First-principles data

Compound; Space group; Theory; Result
BiCo2Mn5O12; No. 12; PBE+U; unit cell volume (40 atoms) 420.8 Å³
Cu4S4Ti; No. 121; r²SCAN; "unit cell volume 309.2 Å³; number of formula units Z 2"
SiS2; P21/c; PET-OMAD-S+D3(BJ) (machine-learned potential); "volume of the unit cell 250.4 Å³; number of formula units Z 4"
CoNi2Ta; No. 69; BEEF-vdW; "unit cell volume 198.1 Å³; number of formula units Z 4"
hexagonal Si2Y; -; revPBE; "unit cell volume 58.62 Å³; number of atoms in the cell 3; volume per atom 19.54 Å³"
IrRe3; No. 221; r²SCAN; "unit cell volume 58.14 Å³; number of atoms in the cell 4"
Bi2MnTe4; No. 166; optB88-vdW; cell volume (hexagonal axes, 21 atoms) 695.6 Å³
Co2GePt2Si; No. 6; GGA-PBE; "conventional cell volume 159.2 Å³; number of formula units Z 2"